First-principles data

Crystal	Symmetry	Method	Result
monoclinic PbIn	C2/m	PBEsol	unit cell volume (8 atoms) 223.2 Å³
InSe	C2/m	r2SCAN+rVV10	unit cell volume (40 atoms) 1302 Å³